Simulation summary

Q: What does PBEsol give for hexagonal CuRu₃ [P6̄m2, #187]?
A: The lowest optical phonon at the zone centre (negative if imaginary) is 104.8 cm⁻¹, the resistivity from phonons at 300 K (in the basal plane) is 8.476 μΩ cm, the resistivity from phonons at 300 K (along c) is 13.29 μΩ cm, the electron-phonon coupling constant λ is 0.359 and the electrons' mean free path at 300 K is 7.431 nm.

Task: estimate the GFN1-xTB (tight binding) result for Ge3Si [P3m1].
Answer: lowest optical phonon at the zone centre (negative if imaginary) 54.46 cm⁻¹